Computed values

Ca2AgRuO6 [R3], at 300 K
functional: r2SCAN
wavenumber below which modes carry 50% of the heat in a polycrystal with 100 nm grains: 70 1/cm
wavenumber below which modes carry 90% of the heat in a polycrystal with 100 nm grains: 170 1/cm

strontium cobalt oxide SrCo4O8 [C2/m], 600 K
functional: r²SCAN+U
wavenumber below which modes carry 50% of the heat in a polycrystal with 100 nm grains: 217 1/cm
wavenumber below which modes carry 90% of the heat in a polycrystal with 100 nm grains: 369 1/cm

YSb3S6 [P21/m], at 300 K
functional: r²SCAN+rVV10
wavenumber below which modes carry 50% of the heat in a polycrystal with 100 nm grains: 43 1/cm
wavenumber below which modes carry 90% of the heat in a polycrystal with 100 nm grains: 127 1/cm

ordered BaSe0.25S0.75 [P2/m], 600 K
functional: r²SCAN+rVV10
wavenumber below which modes carry 50% of the heat in a polycrystal with 100 nm grains: 54 1/cm
wavenumber below which modes carry 90% of the heat in a polycrystal with 100 nm grains: 106 1/cm